DFT results

According to HSE06, interstitial H in Y₂O₄ [C2/m, no. 12] has a transition level ε(+1/-1) measured from the VBM of 2.26 eV and a transition level ε(+1/-1) measured down from the CBM of 3.49 eV.

At the PBE0 level, a C-for-N substitution in wurtzite AlN (remark: C_N(+4) may not be converged) shows a transition level ε(+4/+1) measured from the VBM of 0.64 eV.